Computed values

Q: What does AM05 give for SnV4Ge5 (space group #82)?
A: The unit cell volume is 358.8 Å³ and the number of formula units Z is 2.

Task: estimate the r²SCAN+rVV10 result for SnNbF6 (space group #147).
Answer: unit cell volume (Z = 10) 1238 Å³

Q: What does HSE give for NiGeTeO6 (space group #149)?
A: The unit-cell volume is 95.22 Å³, the number of formula units Z is 1 and the volume per atom is 10.58 Å³.

Task: estimate the PBEsol+U result for Dy2Pd2Cd (space group #127).
Answer: conventional cell volume (10 atoms) 211.7 Å³

Q: What does r²SCAN+D3(BJ)-ATM give for Bi2Si2O7 (space group C2/m)?
A: The unit-cell volume (22 atoms) is 302.4 Å³ and the volume per atom is 13.75 Å³.

Q: What does GGA-PBE give for rutile NbO2 (space group #136)?
A: The cell volume V (Z = 2) is 71.90 Å³.

Q: What does r²SCAN give for Hf6Al2O (space group P-3m1)?
A: The conventional cell volume is 164.6 Å³, the number of atoms in the cell is 9 and the volume per atom is 18.28 Å³.

Task: estimate the r²SCAN result for Ni3Ag5 (space group #65).
Answer: cell volume V (16 atoms) 235.0 Å³